Calculated properties

Within r2SCAN+rVV10, BaSrRhP (space group Amm2, No. 38) is found to have an elastic constant C11 of 112 GPa, an elastic constant C12 of 26.6 GPa, an elastic constant C13 of 32.2 GPa, an elastic constant C22 of 80.7 GPa, an elastic constant C23 of 40.4 GPa and an elastic constant C33 of 77.5 GPa. Within DFT-r2SCAN, BaSrZn2Ge2 (space group P-3m1, No. 164) is found to have a ΔHf of -0.61 eV/atom. Y2Fe2Ga (space group Immm, No. 71) was studied in DFT-HSE06 (remark: doubtful), where its lowest optical phonon frequency at Γ (imaginary shown as negative) equals 90.51 1/cm. Within DFT-r2SCAN, Cr6AlSi (space group Pm-3, No. 200) (remark: With all its spins parallel, the crystal lies 41 meV per spin above this order in r2SCAN, which is far less than in the model. So its spins don't follow the model, and none of these values can be relied on) is found to have an asymptotic Curie temperature of -3370 K. Within HSE06 + SOC, conduction electrons in CaTi(BO3)2 (space group R-3, No. 148) (remark: The electrons are so heavy that they may hop rather than move in bands, which the calculation assumes) is found to have a thermoelectric power at 600 K and a carrier density of 1e+18 cm⁻³ of -863 uV/K, a thermoelectric power at 600 K and a carrier density of 1e+19 cm⁻³ of -664 uV/K, a thermoelectric power at 600 K and a carrier density of 1e+20 cm⁻³ of -466 uV/K and a thermoelectric power at 600 K and a carrier density of 1e+21 cm⁻³ of -268 uV/K. Within DFT-r2SCAN, Ca2RuO4 (dicalcium ruthenate) (space group Pbca, No. 61) is found to have a calculated band gap Eg of 0.56 eV. MgPb4Te2S2Se (space group C2/m, No. 12) was studied in PET-OMAD-S (machine-learned potential), where its mean atomic volume equals 27.5 Å3/atom. Na2GaAlS4 (space group I-4, No. 82) was studied in DFT-r2SCAN, where its effective mass of conduction electrons within the a–b plane equals 0.33 m_0 and its conduction-band effective mass along c equals 0.35 m_0.